ilmenite-type cadmium metagermanate, at 600 K by r²SCAN -> frequency below which heat is carried (50%) 61 cm-1, frequency below which heat is carried (90%) 224 cm-1
Cs5RbZnFeO5 (space group Cm) by r2SCAN+U -> volume 25 Å³ per atom
3R-copper indium oxide, +1.5% uniaxial strain along [11-20], other dimensions held by MACE-MPA-0 (machine-learned potential) -> energy relative to the unstrained cell 1.449 meV/atom, uniaxial stress, positive in tension 2.134 GPa
Gd2US5 (space group Pnma) by r²SCAN -> electrons per atom (filled shells, S 3p) 4.6, band centre from the valence band top (filled shells, S 3p) -3.32 eV
Ti2GaN (space group P63/mmc) by r²SCAN (remark: without LO-TO splitting) -> highest zone-center phonon frequency 600 cm⁻¹
Rb2Cu3CoF12 (space group P-1) by r2SCAN+U -> magnetisation 0.089 T
Ca3Mg2In4 (space group C2/m) by r²SCAN -> elastic constant (C11) 65.3 GPa, elastic constant (C12) 23.9 GPa, elastic constant (C13) 21.2 GPa, elastic constant (C22) 94.0 GPa, elastic constant (C23) 17.6 GPa, elastic constant (C33) 76.1 GPa
Pt4NiGa (space group Cmmm), (100)-oriented surface, 7.8 Å film by BLYP -> density of states within about 0.2 eV of the Fermi level 0.943 states/eV per atom, spin polarisation near the Fermi level -24.05 %, largest spin moment on one atom 0.634 μB